Computed values

With r2SCAN+rVV10, we obtain for ScSn₂TaO₆ (scandium tin tantalum oxide) (space group R3m) a magnetic moment of 0.00 μB/formula unit.